At the PET-MAD-S 1.6 (machine-learned potential) level, In₄NAs₃ in Amm2, #38 shows a unit cell volume of 395.4 Å³ and a number of formula units Z of 2. According to PBEsol, 3C-gallium monophosphide has a unit cell volume (Z = 4) of 161.0 Å³ and a volume per atom of 20.12 Å³. At the PBEsol level, AuCuIn2Te4 in I-42m shows a unit cell volume of 496.6 Å³ and a number of atoms in the cell of 16. According to PBE, ilmenite-type ZnTiO3 in R-3 has a unit cell volume (hexagonal axes, 30 atoms) of 319.8 Å³. At the optB86b-vdW level, Pt₂Cu in P-3m1, #164 shows a unit cell volume (3 atoms) of 42.90 Å³. According to r²SCAN, BaP₂TeO₈ in R32, #155 has a unit cell volume (hexagonal axes) of 496.8 Å³ and a number of atoms in the cell of 36. According to LDA, GaAl₂N₃ in P3m1, #156 has a unit cell volume of 126.5 Å³ and a number of atoms in the cell of 12. According to r²SCAN, CdMg2Zn2STe4 in Cm has a unit cell volume of 594.4 Å³ and a number of formula units Z of 2. According to r²SCAN, K₃MgTiBr₉ in P6₃, #173 has a unit cell volume of 893.2 Å³, a number of atoms in the cell of 28 and a volume per atom of 31.90 Å³. According to PET-MAD-S 1.6 (machine-learned potential), Nb7V in I4/mmm has a unit cell volume of 282.6 Å³, a number of formula units Z of 2 and a volume per atom of 17.66 Å³. At the r2SCAN+D3(BJ) level, WMoSe₄ in Pmma, #51 shows a unit cell volume of 246.0 Å³ and a number of formula units Z of 2. At the r²SCAN level, AlInGa₄P₂As₄ in C222, #21 shows a unit cell volume of 546.3 Å³ and a number of atoms in the cell of 24. At the r2SCAN+rVV10 level, LaPt in Cmcm, #63 shows a unit cell volume (Z = 4) of 199.1 Å³. According to r²SCAN, FrRuF₆ in R-3, #148 has a unit cell volume (hexagonal axes, Z = 3) of 443.8 Å³ and a volume per atom of 18.49 Å³. At the PBEsol level, ZnPbP₂ in I-42d, #122 shows a unit cell volume (16 atoms) of 376.2 Å³. At the r²SCAN level, Ca2Ni3ZnP4 in P-4m2 shows a unit cell volume (10 atoms) of 149.6 Å³ and a volume per atom of 14.96 Å³. At the r²SCAN level, Cu₆₄O in Amm2, #38 shows a unit cell volume of 1491 Å³ and a number of atoms in the cell of 130. At the PBEsol level, CuRhAl₃ in P3m1, #156 shows a unit cell volume of 74.84 Å³ and a number of atoms in the cell of 5. At the SevenNet-l3i5 (machine-learned potential) level, AgCu₆Ge in Amm2, #38 shows a unit cell volume (16 atoms) of 209.7 Å³. At the r²SCAN level, Li₂Nb₂Se₃S in P3m1, #156 shows a unit cell volume of 140.9 Å³, a number of formula units Z of 1 and a volume per atom of 17.62 Å³. According to r²SCAN, ZnBeTe₂ in Pna2₁, #33 has a unit cell volume (16 atoms) of 407.4 Å³. According to PBEsol, Zr₂CN in P4/mmm, #123 has a unit cell volume (Z = 1) of 49.10 Å³. According to PBEsol, Al2SiO5 in Cmcm has a unit cell volume of 298.1 Å³ and a number of atoms in the cell of 32. According to PET-OMAD-S (machine-learned potential), GeInSbSe₄ in I-4m2, #119 has a unit cell volume of 345.5 Å³ and a number of formula units Z of 2. According to PBEsol, HfPd in P4/nmm, #129 has a unit cell volume of 70.78 Å³ and a number of atoms in the cell of 4. At the MACE-MPA-0 (machine-learned potential) level, NbGe₂O₆ in P-31m, #162 shows a unit cell volume of 95.96 Å³ and a number of formula units Z of 1. According to r²SCAN, NdPtSn in P-62m, #189 has a unit cell volume of 206.8 Å³, a number of formula units Z of 3 and a volume per atom of 22.98 Å³. At the PBEsol level, Li₂YScSe₄ in P2/m, #10 shows a unit cell volume of 168.5 Å³, a number of formula units Z of 1 and a volume per atom of 21.06 Å³. According to PBE+D3(BJ), HgTiO₂Cl₂ in Pmm2, #25 has a unit cell volume (Z = 1) of 110.8 Å³. At the PBE level, AlB2-type TaB2 in P6/mmm shows a unit cell volume (3 atoms) of 27.65 Å³. According to WC, magnesium germanium nitride in R-3m, #166 has a unit cell volume (hexagonal axes) of 117.0 Å³ and a number of atoms in the cell of 12. At the r²SCAN level, CaAl₂ThO₆ in Pmn2₁, #31 shows a unit cell volume of 209.8 Å³ and a number of atoms in the cell of 20.